Simulation summary

crystal & symmetry & functional & result \\
\hline
hexagonal CeCuSn & P6$_3$mc, #186 & DFT-r2SCAN & electrons per atom (filled shells, Sn 5s) 1.4; band centre from the Fermi level (filled shells, Sn 5s) -7.58 eV; electrons per atom (filled shells, Sn 5p) 3.1; band centre from the Fermi level (filled shells, Sn 5p) -2.17 eV \\
Sc7S & Cmcm & DFT-r2SCAN & elastic constant (C44) 37.7 GPa; elastic constant (C55) 53.7 GPa; elastic constant (C66) 43.6 GPa \\